First-principles data

crystal, symmetry, system, functional, remark, result
CuPtSc2, Fm-3m, -, DFT-r2SCAN, -, single-crystal elastic constant C11 172 GPa; single-crystal elastic constant C12 101 GPa; single-crystal elastic constant C44 54.2 GPa
B20 GeRu, -, "Ti_Ru, 1/16 substitution", MACE-MPA-0 (machine-learned potential), -, ΔE_sub -0.8 eV
As3Ba2Pt4Sn, P-4m2, -, DFT-r2SCAN, -, number of 5p electrons per tin atom in filled states 2.8; band center ε_5p − E_F of occupied Sn states -3.41 eV; number of 4s electrons per arsenic atom in filled states 1.8; band center ε_4s − E_F of occupied As states -11.46 eV; number of 4p electrons per arsenic atom in filled states 3.7; band center ε_4p − E_F of occupied As states -4.00 eV
Mg4SeTe3, R3m, -, DFT (LDA), -, calculated E_g^dir 1.772 eV
CuNa2O2Rb, I4/mmm, -, DFT-PBEsol, -, "lowest optical phonon frequency at Γ (imaginary shown as negative) 54.47 1/cm; direction-averaged lattice contribution to the thermal conductivity at 300 K 1.620 W/m·K; κ_L (⊥ c, 300 K) 1.904 W/m·K; lattice contribution to the c-axis thermal conductivity at 300 K 1.052 W/m·K; isotopically pure lattice thermal conductivity κ_pure at 300 K, averaged over x, y and z 1.625 W/m·K; one-third of the trace of the high-frequency dielectric tensor 3.587"
MgRhAl4, Pmma, -, DFT-r2SCAN, -, "L* value 83; CIELAB red-green coordinate a* 0.00; yellowness (b*) -3; CIE 1976 a,b chroma 3"
Ag2Hg2S2Se3Si, C2, -, DFT-r2SCAN, -, cell volume per atom 25 A^3/atom
YxGd1−xTiO3 (x = 0.625), Pnma, random alloy, r2SCAN+U, -, E_mix 0.6 meV/atom; mixing enthalpy interaction parameter 0.012 eV per shared site; total spin moment per atom 0.32 μB per atom; mass per unit volume 5.97 g/cm³; excess volume relative to Vegard's law 0.0 %
F6K5Tl, C2/m, -, r2SCAN shifted to the HSE06 gap, -, lowest photon energy with direct absorption coefficient α_dir ≥ 1 μm⁻¹ 6.12 eV; calculated E_onset − E_g 0.04 eV; lowest photon energy with direct absorption coefficient α_dir ≥ 10 μm⁻¹ 6.27 eV; 589 nm absorption coefficient due to k-conserving transitions 0.00 per μm; ideal solar conversion efficiency of a 0.5 micron thick PV cell without phonon-assisted absorption 0.0 %
H2O2PRb, Pnma, "(100) surface plane, H termination above RbPO2, from the bulk band edges", DFT-r2SCAN, -, valence band maximum below the vacuum level 6.1 eV
rhombohedral perovskite AlBiO3, -, -, DFT-r2SCAN, -, net magnetic moment μ 0.0 μB per atom
BiCN2F, Cmcm, -, DFT-HSE06, -, calculated bandgap energy 2.4 eV
InMg7, P-6m2, -, DFT-PBEsol, without LO-TO splitting, highest phonon wavenumber at q = 0 (without LO–TO splitting) 260 1/cm
vacancy-ordered double perovskite Cs2TeCl6, Fm-3m, -, r2SCAN+rVV10, -, modulus of elasticity in shear 9 GPa; elastic modulus 22 GPa
orthorhombic perovskite LaO3Tm, -, Zr_La, r2SCAN with HSE06 band edges, -, zero-phonon line (ZPL) for hole capture at q = 0 4.94 eV; lattice relaxation energy for hole capture by the 0 charge state 1.15 eV; average phonon energy for hole capture in charge state 0 56 meV; lower-bound Huang-Rhys factor for capture of a hole by the defect with charge 0 20.7; classical NMP hole-capture barrier (initial charge state 0) 3.13 eV; emission peak energy for radiative hole capture in charge state 0 3.79 eV
Co3P4Ru3Sc, P-6m2, -, DFT-r2SCAN, -, net magnetic moment μ 0.0 μB per atom
FeO8SnSr4, P4/mmm, -, DFT-HSE06, -, calculated single-spin-channel band gap 2.49 eV
F8NpPbTl2, I-4m2, -, DFT-r2SCAN, -, μ_Np 2.65 μ_B
AsC2Se3Y6, C2/m, -, DFT-r2SCAN, -, interband ε_2 at 0.5 eV 3.2; interband ε_2 at 0.75 eV 0.62; interband ε_2 at 1 eV 0.44; interband ε_2 at 1.25 eV 0.41; interband ε_2 at 1.5 eV 0.93; interband ε_2 at 2 eV 5.9
O7Si2SrTi, Cmcm, -, DFT-r2SCAN, -, hole effective mass along the c axis 1.0 m_e; hole effective mass along the a axis 1.1 m_e
HfS3SeTa, P3m1, keeping the VHfS3Se lattice, r2SCAN+rVV10, -, mean NN distance 2.518 Å; average distance from the Ta site to its 6 nearest neighbors 2.542 Å
Mn4AuGaN2, P-6m2, -, r2SCAN + SOC, -, MAE per unit volume 1.81 MJ/m³; E_MAE 0.29 meV per magnetic atom
RbKCa2Sb2, P4mm, -, TPSSh, -, calculated bandgap energy 2.2 eV
β-Al1.25In0.5Ga0.25O3/β-AlIn0.25Ga0.75O3 on β-Ga2O3(−201), -, -, a dielectric-dependent hybrid + SOC, this method failed a lab check: barrier for holes, VBO (β-Al1.25In0.5Ga0.25O3 − β-AlIn0.25Ga0.75O3) 0.176 eV